DFT results

The (10-11) surface of CrN in P63/mmc (ending in CrN over N) was studied in r2SCAN, where its E_vac − EF equals 4.84 eV.

Within r2SCAN, the (100) surface plane of L21 ScAu2In (outermost layer ScIn, subsurface 2 Au) is found to have an E_vac − EF of 3.76 eV.

Within r2SCAN, the (111) surface plane of L21 LaCu2In (outermost layer Cu, subsurface In) is found to have an E_vac − EF of 4.00 eV.

Within r2SCAN, the (110) surface of TaMn3 in Fm-3m is found to have an E_vac − EF of 4.44 eV.

The (110) surface plane of Mg2B25 (magnesium boride) in P-4n2 (outermost layer MgB1.5 (out of MgB2), subsurface 2 B) was studied in r2SCAN, where its E_vac − EF equals 3.96 eV.

The (001) surface plane of VSiO3 in C2/c (thickness t = 9.9 Å) was studied in optPBE-vdW (remark: not the ground state), where its E_vac − EF equals 4.29 eV.

Within r2SCAN, the (101) surface plane of intermetallic HoPdGa in Pnma is found to have an E_vac − EF of 3.32 eV.

Within r2SCAN+rVV10, the (021) surface of Ba2Ag5Sn3 in Ibam is found to have an E_vac − EF of 3.68 eV.

Within r2SCAN, the (110) surface plane of V5CrSi2 (vanadium chromium silicide) in P-4m2 (outermost layer 2 V, subsurface VCr) is found to have an E_vac − EF of 3.70 eV.

The (011) surface plane of Zr3InC (zirconium indium carbide) in Cmcm (outermost layer Zr, subsurface Zr and Zr) was studied in r2SCAN, where its E_vac − EF equals 3.61 eV.

Within r2SCAN, the (11-20) surface plane of zeta′-Ag2Ga (outermost layer Ga (out of 3 Ga), subsurface 2 Ag) is found to have an E_vac − EF of 4.49 eV.

The (0001) surface plane of SrAl2Ge2 (strontium aluminum germanide) in P-3m1 (outermost layer half a plane of Sr, subsurface Ge) was studied in r2SCAN, where its E_vac − EF equals 1.76 eV.